[DFT (r2SCAN)] Na3Li2IrO6 (C2/m): sizes of spin moments (with spin-orbit coupling, Ir) = 0.72 μB, net spin moment (with spin-orbit coupling) = 1.86 μB per formula unit
[r2SCAN+rVV10] ScPaCl6 (C2/m): sizes of spin moments (with spin-orbit coupling, Sc) = 0.34 μB, sizes of spin moments (with spin-orbit coupling, Pa) = 1.16 μB